Calculated properties

| Formula | Space group | Theory | Result |
|---|---|---|---|
| La2MgVO6 | P21/c | r2SCAN+U shifted to the HSE06 gap | n (λ = 589 nm, E at 4° to b) 2.13; principal refractive index at 589 nm (11° from a) 2.15; index of refraction at 589 nm for light polarized 25° from the c-axis 2.24 |
| Cs3NdMo3O12 | Pnma | r2SCAN shifted to the HSE06 gap | RI at 589 nm (along a) 1.84; index of refraction for b-polarized light (589 nm) 1.86; c-axis refractive index at 589 nm 1.87 |
| InGaO3 | R-3 | r2SCAN shifted to the HSE06 gap | n_o(589 nm) 2.03; c-axis refractive index at 589 nm 2.01 |
| CaFeOS | P63mc | r2SCAN shifted to the HSE06 gap | n_o(589 nm) 2.36; c-axis refractive index at 589 nm 2.10 |